DFT results

| Crystal | Space group | Method | Result |
|---|---|---|---|
| manganese antimonate | No. 162 | r2SCAN+U | abs(m_spin) on Mn (SOC) 4.36 μ_B |
| Ce2SnAt2 | R-3m | r2SCAN+rVV10 | abs(m_spin) on Ce (SOC) 1.01 μ_B |
| CoIrAsO6 | P-31c | r2SCAN+U | abs(m_spin) on Co (SOC) 2.60 μ_B; abs(m_spin) on Ir (SOC) 0.65 μ_B; net spin magnetic moment including spin–orbit interaction 1.20 μB per formula unit |
| Cs2PuI2Cl4 | I4/mmm | r2SCAN+rVV10 | abs(m_spin) on Pu (SOC) 3.94 μ_B |
| K₂NaUCl₆ | No. 14 | r2SCAN+U | abs(m_spin) on U (SOC) 2.61 μ_B; net spin magnetic moment including spin–orbit interaction 2.90 μB per formula unit |
| Ti₂FeAu | No. 123 | r²SCAN | abs(m_spin) on Ti (SOC) 0.62 μ_B; abs(m_spin) on Fe (SOC) 2.10 μ_B |
| Cs₂MnSnCl₆ | No. 225 | r2SCAN+U+rVV10 | abs(m_spin) on Mn (SOC) 4.45 μ_B |
| BeAm₂Si₂O₇ | No. 113 | r²SCAN | abs(m_spin) on Am (SOC) 6.02 μ_B; net spin magnetic moment including spin–orbit interaction 13.73 μB per formula unit |
| Cr₂Ni₆Pt | No. 12 | r²SCAN | abs(m_spin) on Cr (SOC) 2.52 μ_B |
| Rb₃Ce₂ThS₆ | No. 12 | r2SCAN+rVV10 | abs(m_spin) on Ce (SOC) 1.09 μ_B |
| Pd8Pt | I4/mmm | r²SCAN | abs(m_spin) on Pd (SOC) 0.37 μ_B; abs(m_spin) on Pt (SOC) 0.41 μ_B; net spin magnetic moment including spin–orbit interaction 3.18 μB per formula unit |
| Na₄CrIr₃S₈ | No. 166 | r²SCAN | abs(m_spin) on Cr (SOC) 2.80 μ_B |
| ZrTaMn2 | P4/mmm | r²SCAN | abs(m_spin) on Zr (SOC) 0.16 μ_B; abs(m_spin) on Ta (SOC) 0.20 μ_B; abs(m_spin) on Mn (SOC) 0.57 μ_B; net spin magnetic moment including spin–orbit interaction 0.56 μB per formula unit |
| RaCuFeCmO₅ | No. 99 | r2SCAN+U | abs(m_spin) on Cu (SOC) 0.48 μ_B; abs(m_spin) on Fe (SOC) 3.69 μ_B; Cm spin moment magnitude (with SOC) 6.28 μ_B |
| MnGe₂I₆ | No. 162 | r2SCAN+U+rVV10 | abs(m_spin) on Mn (SOC) 4.62 μ_B |
| Cs2ReO2S2 | C2/c | r2SCAN+rVV10 | abs(m_spin) on Re (SOC) 0.25 μ_B |
| Co₄RhIr₃ | No. 12 | r²SCAN | abs(m_spin) on Co (SOC) 2.01 μ_B |
| NpAm6O12 | R-3 | r2SCAN+U | abs(m_spin) on Np (SOC) 1.91 μ_B; abs(m_spin) on Am (SOC) 5.03 μ_B; net spin magnetic moment including spin–orbit interaction 35.87 μB per formula unit |
| RbPu₂SbS₈ | No. 8 | r2SCAN+rVV10 | abs(m_spin) on Pu (SOC) 3.83 μ_B; net spin magnetic moment including spin–orbit interaction 7.72 μB per formula unit |
| CoAt2 | I-42d | r2SCAN+rVV10 | abs(m_spin) on Co (SOC) 2.32 μ_B |
| MnNi5Pt6 | Cmmm | r²SCAN | abs(m_spin) on Mn (SOC) 3.89 μ_B; abs(m_spin) on Ni (SOC) 0.94 μ_B; abs(m_spin) on Pt (SOC) 0.34 μ_B; net spin magnetic moment including spin–orbit interaction 10.29 μB per formula unit |
| Pu(TeO₃)₂ | No. 14 | r²SCAN | abs(m_spin) on Pu (SOC) 3.39 μ_B; net spin magnetic moment including spin–orbit interaction 3.84 μB per formula unit |
| Zr5Fe4Ir | P4/mmm | r²SCAN | abs(m_spin) on Ir (SOC) 0.20 μ_B; net spin magnetic moment including spin–orbit interaction 3.20 μB per formula unit |
| Ni12PtGe3 | P4/mmm | r²SCAN | abs(m_spin) on Pt (SOC) 0.32 μ_B; net spin magnetic moment including spin–orbit interaction 3.82 μB per formula unit |